Calculated properties

| formula | space group | functional | result |
|---|---|---|---|
| orthorhombic MgSiN2 | Pna21 | PBE+D3 | unit cell volume 172.4 Å³; number of formula units Z 4; volume per atom 10.78 Å³ |
| Cr5Pt | Cmmm | PET-OMat-S (machine-learned potential) | unit cell volume (Z = 2) 154.8 Å³; volume per atom 12.90 Å³ |
| Zr2InN | Cmcm | PET-OMAD-S (machine-learned potential) | unit cell volume (16 atoms) 268.3 Å³ |
| hexagonal lanthanum oxide | - | GGA-PBEsol | unit cell volume (5 atoms) 79.69 Å³ |
| potassium orthovanadate (K3VO4) | P2_13 | r²SCAN | unit cell volume (Z = 4) 565.1 Å³; volume per atom 17.66 Å³ |
| LaCuAl3 | Fmm2 | DFT-LDA | unit cell volume (20 atoms) 373.7 Å³ |
| B1 lanthanum monosulfide | - | rev-vdW-DF2 | unit cell volume 200.2 Å³; number of formula units Z 4 |
| MnZnTe2 | Pnnm | DFT-LDA | unit cell volume 163.4 Å³; number of atoms in the cell 8; volume per atom 20.43 Å³ |
| BeCdGe2P4 | I-4 | GGA-PBEsol | unit cell volume (Z = 2) 313.6 Å³ |
| A-type Pr2O3 | P-3m1 | BEEF-vdW | unit cell volume 81.80 Å³; number of atoms in the cell 5 |
| LaLuTe3 | Cmcm | r²SCAN+rVV10 | unit cell volume 651.4 Å³; number of formula units Z 4 |
| Nb6Mo5Pt | Immm | PET-OMat-S (machine-learned potential) | unit cell volume (24 atoms) 406.2 Å³; volume per atom 16.92 Å³ |